With r2SCAN meta-GGA, we obtain for Ag4 Bi2 O5 [Pnna, No. 52] a vibrational entropy (50 K) of 67 J/(mol K), a vibrational entropy (100 K) of 153 J/(mol K), a vibrational entropy (200 K) of 279 J/(mol K), a vibrational entropy (298 K) of 370 J/(mol K), a vibrational entropy (600 K) of 548 J/(mol K) and a vibrational entropy (1000 K) of 684 J/(mol K).

With r²SCAN+rVV10, we obtain for Ca2 Se3 Sr1 [P-3m1, No. 164] a vibrational entropy (50 K) of 21.6 J/(mol K), a vibrational entropy (100 K) of 76.2 J/(mol K), a vibrational entropy (200 K) of 161.4 J/(mol K), a vibrational entropy (298 K) of 217.8 J/(mol K), a vibrational entropy (600 K) of 319.8 J/(mol K) and a vibrational entropy (1000 K) of 396.0 J/(mol K).

With r2SCAN meta-GGA, we obtain for Ru1 Si2 [Cmce, No. 64] a vibrational entropy (50 K) of 1.5 J/(mol K), a vibrational entropy (100 K) of 9.9 J/(mol K), a vibrational entropy (200 K) of 35.7 J/(mol K), a vibrational entropy (298 K) of 58.5 J/(mol K), a vibrational entropy (600 K) of 105.9 J/(mol K) and a vibrational entropy (1000 K) of 142.8 J/(mol K).

With r²SCAN+rVV10, we obtain for As1 Cd1 Sb1 Sn1 [Cc, No. 9] a vibrational entropy (50 K) of 32.4 J/(mol K), a vibrational entropy (100 K) of 73.2 J/(mol K), a vibrational entropy (200 K) of 131.6 J/(mol K), a vibrational entropy (298 K) of 168.8 J/(mol K), a vibrational entropy (600 K) of 237.2 J/(mol K) and a vibrational entropy (1000 K) of 288.0 J/(mol K).